DFT results

hexagonal VB₂ by LAK => magnetic moment per atom 0.00 μ_B/atom
Dy₅Co₂B₆ [R3̄m] by r²SCAN => n(Dy 5d) per atom summed over filled states 2.1, centroid of the occupied Dy 5d PDOS (EF = 0) -1.90 eV, n(Co 3d) per atom summed over filled states 7.8, centroid of the occupied Co 3d PDOS (EF = 0) -2.05 eV, n(B 2p) per atom summed over filled states 2.5, centroid of the occupied B 2p PDOS (EF = 0) -4.69 eV
Sc3MgZn2 [P4/mmm] by r²SCAN => Zn quadrupolar coupling magnitude 0.543 MHz, frequency of the uppermost Zn NQR line 0.163 MHz
gittinsite (CaZrSi₂O₇) by r²SCAN => mean polar LO phonon energy 70 meV
LaInGeS₄ [P2₁], interstitial H atom by HSE => (+1/-1) defect level above the top of the valence band 1.40 eV, (+1/-1) defect level below the bottom of the conduction band 0.78 eV
LiGaSTe [I2₁2₁2₁] by GGA-PBEsol => lowest ω_opt(Γ) (< 0 if imaginary) 70.93 cm⁻¹, one-third of the trace of the high-frequency dielectric tensor 6.657, long-wavelength refractive index n∞ averaged over polarisation directions 2.580
TaCu₅ [C2/m] by PET-OMat-S (machine-learned potential) => E_form 0.11 eV atom⁻¹
WTeSe₃Br [P1̄] by r²SCAN+rVV10 => NN Se–Se separation 2.31 angstrom, nearest-neighbour W–Se distance 2.56 angstrom, nearest-neighbour Te–Se distance 2.71 angstrom, nearest-neighbour Te–Br distance 2.76 angstrom
SrAlInSnO₆ [R3], -2% biaxial strain in the (11-20) plane by r²SCAN (remark: without LO-TO splitting) => highest optical phonon frequency at Γ 625 cm⁻¹
Sc₄As₃Te [Cmmm], I substituting for Te, 1 in 4 by GGA-PBEsol => substitution energy 0.58 eV
Mn₅Ge₃ [P6₃/mcm], at 600 K by r²SCAN (remark: metallic, and in good metals electrons carry most of the heat; by PBEsol, their part is 7.7 W/(m K) at 300 K; the lattice part leaves out scattering by electrons, so may be too high) => a-axis lattice thermal conductivity 2.4 W m-1 K-1, b-direction phonon thermal conductivity kph 2.4 W m-1 K-1, κL,c 3.5 W m-1 K-1
KLiCoCl₄ [P2₁/m] by r²SCAN+U+rVV10 => potassium electric field gradient (Vzz) -1.24 ×10²¹ V/m², quadrupole asymmetry parameter for potassium 0.16, K quadrupolar coupling magnitude 1.80 MHz, frequency of the uppermost K NQR line 0.904 MHz, lithium electric field gradient (Vzz) -0.084 ×10²¹ V/m², quadrupole asymmetry parameter for lithium 0.51